Computed values

r2SCAN+rVV10 run on C12H12I2N2Zn (C2/c) finished: EFG tensor eigenvalue Vzz for N = -5.93 ×10²¹ V/m², electric field gradient asymmetry η at the nitrogen nucleus = 0.13, size of the N NMR quadrupolar coupling CQ = 2.93 MHz, frequency of the uppermost N NQR line = 2.29 MHz, EFG tensor eigenvalue Vzz for Zn = -3.10 ×10²¹ V/m², electric field gradient asymmetry η at the zinc nucleus = 0.55
r2SCAN+U run on K₂SrNp₂O₇ (I4/mmm) finished: EFG tensor eigenvalue Vzz for K = -1.30 ×10²¹ V/m², electric field gradient asymmetry η at the potassium nucleus = 0.02, size of the K NMR quadrupolar coupling CQ = 1.89 MHz, frequency of the uppermost K NQR line = 0.946 MHz, EFG tensor eigenvalue Vzz for Sr = -0.62 ×10²¹ V/m², electric field gradient asymmetry η at the strontium nucleus = 0.11
r2SCAN run on La₂Ni₃PtSi₄ (P4̄m2) finished: EFG tensor eigenvalue Vzz for La = 3.03 ×10²¹ V/m², electric field gradient asymmetry η at the lanthanum nucleus = 0.57, size of the La NMR quadrupolar coupling CQ = 15.1 MHz, frequency of the uppermost La NQR line = 3.13 MHz
r2SCAN run on BaMg4Pd2 (P42/mnm) finished: EFG tensor eigenvalue Vzz for Ba = -4.99 ×10²¹ V/m², electric field gradient asymmetry η at the barium nucleus = 0.87, size of the Ba NMR quadrupolar coupling CQ = 28.5 MHz, frequency of the uppermost Ba NQR line = 15.9 MHz, EFG tensor eigenvalue Vzz for Mg = 1.50 ×10²¹ V/m², electric field gradient asymmetry η at the magnesium nucleus = 0.43
r2SCAN+rVV10 run on KTl₂Sn₂Br₇ (Imm2) finished: EFG tensor eigenvalue Vzz for K = -0.67 ×10²¹ V/m², electric field gradient asymmetry η at the potassium nucleus = 0.14, size of the K NMR quadrupolar coupling CQ = 0.977 MHz, frequency of the uppermost K NQR line = 0.490 MHz, EFG tensor eigenvalue Vzz for Tl = -5.67 ×10²¹ V/m², electric field gradient asymmetry η at the thallium nucleus = 0.90
r2SCAN run on BeB₁₂C₂ (R3̄m) finished: EFG tensor eigenvalue Vzz for Be = -1.34 ×10²¹ V/m², electric field gradient asymmetry η at the beryllium nucleus = 0.00, size of the Be NMR quadrupolar coupling CQ = 1.71 MHz, frequency of the uppermost Be NQR line = 0.857 MHz, EFG tensor eigenvalue Vzz for C = 2.72 ×10²¹ V/m², electric field gradient asymmetry η at the carbon nucleus = 0.00
r2SCAN run on ZrP₅ (P2₁/m) finished: EFG tensor eigenvalue Vzz for Zr = 5.48 ×10²¹ V/m², electric field gradient asymmetry η at the zirconium nucleus = 0.31, size of the Zr NMR quadrupolar coupling CQ = 23.3 MHz, frequency of the uppermost Zr NQR line = 6.86 MHz
r2SCAN+rVV10 run on C₁₄H₁₅NO₂ (P2₁) finished: EFG tensor eigenvalue Vzz for N = -7.18 ×10²¹ V/m², electric field gradient asymmetry η at the nitrogen nucleus = 0.08, size of the N NMR quadrupolar coupling CQ = 3.55 MHz, frequency of the uppermost N NQR line = 2.74 MHz